Rb<sub>2</sub>C<sub>6</sub>O<sub>4</sub>Br<sub>2</sub>·2H<sub>2</sub>O (11-1) (P2<sub>1</sub>/c), terminated by Br (out of BrH), with half a plane of Rb<sub>2</sub>O<sub>2</sub>, H (out of BrH) and OH beneath, from the bulk band edges; HSE; valence band maximum below the vacuum level 5.43 eV
Cd0.875Pb0.125S (P63mc), random alloy; r²SCAN+rVV10 (remark: The cell didn't keep the structure that is given, since its atoms moved up to 1.0 Å from their sites, so its values are those of a distorted form); avg. interatomic distance for bonded Cd–S pairs 2.54 Å; avg. interatomic distance for bonded Pb–S pairs 2.82 Å
BiHg<sub>4</sub>Sb<sub>7</sub> (P3m1); mBEEF; V/N 28.8 Å³ per atom
K4B10O15(OH)4 (C2/c), Be on B's site, site 8f at 0.04 0.34 0.83, in the growth that favours it most; r²SCAN with HSE06 band edges (remark: further charges may be stable); formation energy E<sub>f</sub> of the defect with charge 0 for a Fermi level at the top of the valence band 2.00 eV; formation energy E<sub>f</sub> of the defect with charge -1 for a Fermi level at the top of the valence band 3.78 eV
a-W<sub>3</sub>SiN; r²SCAN (remark: a learned potential made the glass; this method failed its lab check); total thermal conductivity at 100 K 1.45 W/m·K; total thermal conductivity at 150 K 2.03 W/m·K; total thermal conductivity at 200 K 2.58 W/m·K; total thermal conductivity at 250 K 3.14 W/m·K; total thermal conductivity at 400 K 4.87 W/m·K; total thermal conductivity at 500 K 6.07 W/m·K
Fe<sub>2</sub>B (001) [I4/mcm]/TmAu (100) [Pm-3m]; r²SCAN+rVV10; separation work 4.53 J/m²; closest atomic contact across the interface 2.72 Å; ΔΦ (Fe<sub>2</sub>B relative to TmAu) 1.70 eV
Pt<sub>6</sub>PaLi (P4/mmm); r²SCAN; 450 nm reflectance 55 %; 550 nm reflectance 57 %; 633 nm reflectance 51 %; 650 nm reflectance 52 %
YLiRbI<sub>5</sub> (C2/c); r²SCAN+rVV10; unsigned quadrupole coupling constant (QCC) of Li 0.022 MHz; highest nuclear quadrupole resonance frequency of lithium 0.012 MHz; principal EFG component V<sub>zz</sub> at the Y site 2.15 ×10²¹ V/m²; asymmetry parameter of the electric field gradient at Y 0.66
Co<sub>4</sub>Ba<sub>3</sub>Si<sub>16</sub> (I4/mmm); r²SCAN; elastic constant C<sub>11</sub> 153 GPa; elastic constant C<sub>12</sub> 68.4 GPa; elastic constant C<sub>13</sub> 86.5 GPa; elastic constant C<sub>33</sub> 123 GPa; elastic constant C<sub>44</sub> 6.7 GPa; elastic constant C<sub>66</sub> 63.5 GPa
Hf<sub>3</sub>SiO<sub>8</sub> (I-42m), lattice fixed to that of Hf<sub>3</sub>GeO<sub>8</sub>; HSE (remark: without LO-TO splitting); highest Γ-point phonon frequency 837 cm^-1
Pm-3m NiAl(110) on F-43m HoNiSb(110); r²SCAN+rVV10; closest atomic contact across the interface 2.34 Å; interfacial dipole 1.16 eV
magnesium tetraboride (Pnma); r²SCAN; percent expansion of the a axis for 1% volume expansion 0.50; per cent change in b-axis length for a unit-cell volume change of 1 per cent 0.29; percent change in lattice parameter c per 1% change in volume 0.21